hexagonal ordered Ba1.5Sr1.5SbN (P6_3/mmc, hexagonal), missing Sr atom (v(Sr)), Δμ at the growth limit of lowest defect ΔH_f by r²SCAN+rVV10 with HSE06 band edges (remark: further charges may be stable) -> formation energy with Fermi level in mid gap 1.48 eV